r2SCAN with HSE06 band edges gives interstitial Th in Th2O(PO4)2 (space group Cmce) (in the growth that favours it most) an E_form at the VBM (q = +4) of -10.15 eV, an E_form at the VBM (q = +3) of -6.29 eV, an E_form at the VBM (q = +2) of -3.72 eV and an E_form at the VBM (q = +1) of 1.45 eV. r2SCAN with HSE06 band edges predicts that a fluorine dopant on an oxygen site in Mg2Pt3O8 (space group C2/m, monoclinic) (Wyckoff site 4i, x = 0.4, y = 0, z = 0.63) (remark: further charges may be stable) has a FWHM at room temperature of the luminescence from electron capture by a centre of charge +1 of 0.53 eV. r2SCAN meta-GGA gives AgCuO2 (space group P21/c, monoclinic) a K/μ of 3.11, a P-wave velocity VP of 4.44 km s⁻¹, a sound velocity vT (shear mode) of 2.11 km s⁻¹, a vm of 2.37 km s⁻¹, a θ_Debye of 312 K and a κ_min of 0.94 W/(m·K). HSE06 hybrid DFT predicts that a (111)-oriented surface of galena (PbS) (top layer half a layer of Pb, then S, from the bulk band edges) has an E_vac − E_CBM of 3.13 eV. In experiments on PbS (Fm-3m), the surface electron affinity is 4.6 eV (300 K). r2SCAN+rVV10 predicts that BiSb2Te4 (space group R-3m, rhombohedral) has a distance between the nearest antimony and tellurium atoms of 3.02 Å and a distance between the nearest bismuth and tellurium atoms of 3.16 Å. r2SCAN meta-GGA gives V4CuAuC2 (space group P-6m2, hexagonal) a copper electric field gradient (Vzz) of -4.59 ×10²¹ V/m², a Cu-site field-gradient asymmetry parameter of 0.00, a Cu quadrupolar coupling constant CQ (absolute value) of 24.4 MHz, a highest pure quadrupole resonance frequency of copper of 12.2 MHz and a C-site field-gradient asymmetry parameter of 0.00. r2SCAN meta-GGA gives Li3Bi3Si2O10 (space group Pc, monoclinic) a net magnetic moment μ of 0.00 Bohr magnetons per atom. SevenNet-l3i5 (machine-learned potential) predicts that Ba2SiGeTe6 (space group P-1) (P-1 order with 100% unlike pairs) has an aggregate shear-wave velocity VS of 1.080 km s⁻¹ and a θD from the mean sound velocity of 106.1 K.